Calculated properties

Ag₂O₄Te [Cmmm]
functional: DFT-r2SCAN
ΔHf: -0.59 eV/atom

Cu2Sb-type AlGeMn [P4/nmm]
functional: DFT-r2SCAN
largest site-resolved magnetic moment: 2.56 Bohr magnetons
magnetization: 0.62 T
absolute value of the spin polarization at EF: 45 %
energy change from FM to the most stable non-FM ordering: 24 meV per magnetic atom
observed: ordered moment = 1.7 μB (Cu2Sb type, for Mn, M(I) site), saturation magnetisation = 0.36 T

O₅Sb₂Si [C2/c]
functional: a learned potential, which relaxed it where DFT didn't
MLIP equilibrium volume V0: 13.62 Å³ per atom
formation energy (MLIP relaxation, no DFT): -2.087 eV/atom
ML-predicted energy above hull at the ML-relaxed geometry: 38 meV/atom

Be₃FeMo₂ [P6₃/mmc], double counting: fixed, kelvin: 600
functional: PBEsol+DMFT at 600 K with a fixed double counting
minimum of the magnetic-ion character at the VBM and at the CBM (DMFT, 0 if gapless or if the gap is set by a wide band): 0.0 %

cubic MoNa₂O₄
functional: AM05
lowest zone-center optical phonon frequency (negative if imaginary): 112.2 cm-1

Mg3NiO4 [Pm-3m]
functional: DFT-HSE06
net magnetic moment μ: 0.00 Bohr magnetons per atom

AlGaO₃ [R3̄], (0001) face, 8.9 Å thick
functional: WC
surface EA: 3.13 eV

Be₂I₇Li₃ [C2/m]
functional: DFT-r2SCAN
volumetric mass density: 3.79 g cm⁻³
E_compound − E_competing phases: 56 meV/atom
crystal binding energy relative to isolated atoms: 2.73 eV/atom

AsB₃N₂ [I4̄m2]
functional: PBEsol on HSE06 bands+SOC
electron mobility averaged over all directions at 300 K: 523.7 cm² V⁻¹ s⁻¹
basal-plane electron mobility at 300 K: 700.7 cm² V⁻¹ s⁻¹
μe,∥c (300 K): 169.7 cm² V⁻¹ s⁻¹
μh (300 K, directional average): 82.23 cm² V⁻¹ s⁻¹
μh (⊥ c, 300 K): 121.2 cm² V⁻¹ s⁻¹
μh,c (300 K): 4.363 cm² V⁻¹ s⁻¹

K₂N₄NbV [Pmma]
functional: r²SCAN+rVV10
B0: 80 GPa

Sb₃Sc₂Zr₃ [P6₃/mcm]
functional: DFT-PBEsol
volumetric mass density: 7.02 g cm⁻³
DOS at the Fermi level: 0.95 per eV per atom

Mn5Cl12 [P-1]
functional: r²SCAN+U
remark: the magnetic order is undecided
net magnetic moment μ: 1.35 Bohr magnetons per atom